DFT results

According to WC, hexagonal MnAl₂Ga (space group P6₃/mmc) (AFM ↑↓↑↓) has a DOS within ~0.4 eV of EF of 0.716 states/eV per atom and a largest single-site spin moment (m_max) of 1.390 μ_B.

According to HSE06, CsCuMnBr6 (space group P1) has a calculated band gap of 1.28 eV.